{"compound": "Y3C4", "space_group": "No. 128", "system": "at 600 K", "method": "r²SCAN", "third- to second-order force ratio F_3/F_2 in percent at classical thermal displacements": 22, "percent of heat-carrying phonon scattering due to four-phonon processes": 16, "percentage contribution of tunneling to thermal conductivity": 33}
{"compound": "ZrCu6Si2", "space_group": "No. 123", "method": "r²SCAN", "theoretical density [g/cm3]": 7.48, "E_hull (compound itself excluded from the hull) [meV atom⁻¹]": 44, "cohesion energy [eV atom⁻¹]": 4.52, "total density of states (TDOS) at E_F [per eV per atom]": 0.35}
{"compound": "Ba2Pt4ZnSn3", "space_group": "No. 115", "method": "r²SCAN", "formation energy per atom [eV atom⁻¹]": -0.81}
{"compound": "germanium difluoride (GeF2)", "space_group": "No. 62", "system": "(120) surface, top layer F, then Ge, from the bulk band edges", "method": "HSE06", "CBM depth below vacuum [eV]": 2.43}
{"compound": "aluminum monoselenide (AlSe)", "space_group": "No. 166", "method": "r2SCAN+rVV10", "V/N [Å³/atom]": 25.1}
{"compound": "BaMg4Ge3", "space_group": "No. 123", "method": "r2SCAN + spin-orbit coupling", "remark": "The undoped crystal's own electrons and holes change the coefficient by 10 μV/K or more up to 10²⁰ per cm³ at 300 K, up to 10²¹ at 600 K and up to 10²¹ at 900 K, and the second set's often at heavier doping and lower temperature too. Those values hang on the overlap, and on giving electrons and holes the same relaxation time. r2SCAN can close a real gap. HSE06 gives these bands no gap", "Seebeck coefficient at zero doping and T = 300 K [μV K⁻¹]": 32, "Seebeck coefficient at zero doping and T = 600 K [μV K⁻¹]": 38, "Seebeck coefficient at zero doping and T = 900 K [μV K⁻¹]": 32}
{"compound": "Na2BiUO6", "space_group": "No. 14", "method": "HSE06", "calculated fundamental gap including spin–orbit effects [eV]": 0.00}
{"compound": "RbCuPaTe3", "space_group": "No. 63", "method": "r2SCAN+rVV10 shifted to the HSE06 gap", "index of refraction along a at a wavelength of 589 nm": 2.94, "index of refraction along b at a wavelength of 589 nm": 2.56, "index of refraction along c at a wavelength of 589 nm": 2.95}